With r2SCAN, quasi-harmonic to first order, at constant pressure, with the electrons' part, if any, we obtain for cubic intermetallic Sc3TiCo4 in #229 a r2SCAN-calculated heat capacity Cp at room temperature of 188.8 J/(mol K).
With r2SCAN, quasi-harmonic to first order, at constant pressure, with the electrons' part, if any, we obtain for trigonal ordered Mg0.2Zn0.8S in #156 a r2SCAN-calculated heat capacity Cp at room temperature of 45.0 J/(mol K).
Calculations on cubic yttrium aluminum nitride (Y3AlN) in #221 with r2SCAN, quasi-harmonic to first order, at constant pressure, with the electrons' part, if any yield a r2SCAN-calculated heat capacity Cp at room temperature of 115.0 J/(mol K).
Calculations on TiMoB2 in Amm2 with r2SCAN, quasi-harmonic to first order, at constant pressure, with the electrons' part, if any yield a r2SCAN-calculated heat capacity Cp at room temperature of 70.8 J/(mol K).
With r2SCAN, quasi-harmonic to first order, at constant pressure, with the electrons' part, if any, we obtain for Th3P4-type Nd3Te4 a r2SCAN-calculated heat capacity Cp at room temperature of 184.8 J/(mol K).
Calculations on orthorhombic AlSbO4 (aluminum antimonate) in #60 with r2SCAN, quasi-harmonic to first order, at constant pressure, with the electrons' part, if any yield a r2SCAN-calculated heat capacity Cp at room temperature of 101.4 J/(mol K).
Calculations on ZrSn3O8 in Pmn21 with r2SCAN, quasi-harmonic to first order, at constant pressure, with the electrons' part, if any yield a r2SCAN-calculated heat capacity Cp at room temperature of 226 J/(mol K).
With r2SCAN, quasi-harmonic to first order, at constant pressure, with the electrons' part, if any, we obtain for monoclinic intermetallic Fe5Pd7 in #12 a r2SCAN-calculated heat capacity Cp at room temperature of 298 J/(mol K).
With r2SCAN+rVV10, quasi-harmonic to first order, at constant pressure, with the electrons' part, if any, we obtain for tetragonal AgCuZnGeTe4 in #82 a r2SCAN-calculated heat capacity Cp at room temperature of 194.4 J/(mol K).
With r2SCAN, quasi-harmonic to first order, at constant pressure, with the electrons' part, if any, we obtain for orthorhombic CaScO(BO3) in #62 a r2SCAN-calculated heat capacity Cp at room temperature of 121.1 J/(mol K).
Calculations on cubic ordered Mg0.25Cd0.75S in #215 with r2SCAN+rVV10, quasi-harmonic to first order, at constant pressure, with the electrons' part, if any yield a r2SCAN-calculated heat capacity Cp at room temperature of 45.6 J/(mol K).
Calculations on Si6BAs in R3m with r2SCAN, quasi-harmonic to first order, at constant pressure, with the electrons' part, if any yield a r2SCAN-calculated heat capacity Cp at room temperature of 156.0 J/(mol K).
Calculations on La4Ti3O12 in R-3 with r2SCAN, quasi-harmonic to first order, at constant pressure, with the electrons' part, if any yield a r2SCAN-calculated heat capacity Cp at room temperature of 386 J/(mol K).
Calculations on VTe4 in P4/mcc with r2SCAN+rVV10, quasi-harmonic to first order, at constant pressure, with the electrons' part, if any yield a r2SCAN-calculated heat capacity Cp at room temperature of 122.0 J/(mol K).
With r2SCAN, quasi-harmonic to first order, at constant pressure, with the electrons' part, if any, we obtain for TbMgB5O10 in P21/c a r2SCAN-calculated heat capacity Cp at room temperature of 231 J/(mol K).
Calculations on Li6BeO4 in C2/c with r2SCAN, quasi-harmonic to first order, at constant pressure, with the electrons' part, if any yield a r2SCAN-calculated heat capacity Cp at room temperature of 191 J/(mol K).